r2SCAN with HSE06 band edges predicts that the point defect Al(Si) in wurtzite-stannite CdCu₂SiSe₄ (growth conditions most conducive to defect formation) has a defect formation energy of the 0 charge state for E_F at the valence band edge of 0.92 eV and a defect formation energy of the -1 charge state for E_F at the valence band edge of 0.99 eV.